According to DFT-r2SCAN, bertrandite (Be$_{4}$Si$_{2}$O$_{9}$H$_{2}$) (remark: signs depend on the cell's orientation) has an ionic Pockels tensor component r$_{33}$^ion of 0.87 pm/V, an ionic Pockels tensor component r$_{23}$^ion of 0.31 pm/V, an ionic Pockels tensor component r$_{13}$^ion of 0.25 pm/V, an ionic Pockels tensor component r$_{42}$^ion of -0.05 pm/V and an ionic Pockels tensor component r$_{51}$^ion of -0.02 pm/V.